According to r2SCAN, Lu3Cu4Ge4 (Immm) has a bulk modulus of 113 GPa.